PBEsol+DMFT predicts that RuPt4Zn [P4/mmm] has a largest persistent d-electron local moment in the paramagnet of 0.243 μB, a highest instantaneous on-site magnetic moment of the d electrons of 1.591 μB and a QP mass enhancement of 1.104.
PBEsol+DMFT gives rhombohedral Co3Si2 [R-3m, no. 166] a largest persistent d-electron local moment in the paramagnet of 0.233 μB, a highest instantaneous on-site magnetic moment of the d electrons of 1.387 μB and a QP mass enhancement of 1.488.
PBEsol+DMFT gives RbCuMnTe2 [I-4m2] (+1.2% uniaxial strain along [001]) a largest persistent d-electron local moment in the paramagnet of 4.764 μB and a highest instantaneous on-site magnetic moment of the d electrons of 4.790 μB.
PBEsol+DMFT gives monoclinic CoIrGe2 [P21, no. 4] (-0.8% [001] uniaxial strain) a largest persistent d-electron local moment in the paramagnet of 0.143 μB, a highest instantaneous on-site magnetic moment of the d electrons of 1.367 μB and a QP mass enhancement of 1.268.
PBEsol+DMFT predicts that monoclinic Pd3Co2In2 [C2/m, no. 12] ((100) plane strained biaxially by +3%) has a largest persistent d-electron local moment in the paramagnet of 1.358 μB, a highest instantaneous on-site magnetic moment of the d electrons of 1.770 μB and a QP mass enhancement of 4.035.
PBEsol+DMFT predicts that trigonal RbMoTeO6 [P312, no. 149] has a largest persistent d-electron local moment in the paramagnet of 0.393 μB, a highest instantaneous on-site magnetic moment of the d electrons of 1.596 μB and a QP mass enhancement of 1.637.
PBEsol+DMFT predicts that orthorhombic V2WMoS8 [Imm2, no. 44] has a largest persistent d-electron local moment in the paramagnet of 0.470 μB, a highest instantaneous on-site magnetic moment of the d electrons of 1.811 μB and a QP mass enhancement of 1.457.
PBEsol+DMFT gives Al_Nb in trigonal Nb2C [P-3m1, no. 164] (1 of 18 replaced) a largest persistent d-electron local moment in the paramagnet of 0.104 μB and a highest instantaneous on-site magnetic moment of the d electrons of 1.684 μB.
PBEsol+DMFT gives the (010) face of monoclinic V2IrTe6 [C2/m, no. 12] (5.9 Å thick) a largest persistent d-electron local moment in the paramagnet of 0.452 μB, a highest instantaneous on-site magnetic moment of the d electrons of 1.989 μB and a QP mass enhancement of 1.174.
PBEsol+DMFT gives Ti2VPtN [P4/mmm] (-0.5% biaxial strain in the (110) plane) a largest persistent d-electron local moment in the paramagnet of 0.661 μB, a highest instantaneous on-site magnetic moment of the d electrons of 1.957 μB and a QP mass enhancement of 1.541.
PBEsol+DMFT gives trigonal Cr4TiSe8 [P-3m1, no. 164] a largest persistent d-electron local moment in the paramagnet of 2.996 μB and a highest instantaneous on-site magnetic moment of the d electrons of 3.268 μB.
PBEsol+DMFT predicts that Fe6AlGe2 [P-62m] has a largest persistent d-electron local moment in the paramagnet of 1.369 μB, a highest instantaneous on-site magnetic moment of the d electrons of 2.137 μB and a QP mass enhancement of 2.832.